With full matrix elements in PBEsol, on HSE06's bands, we obtain for CuMg₂AlSe₄ (I4̄2m) an electron mobility from full matrix elements of 540 cm²/(V s).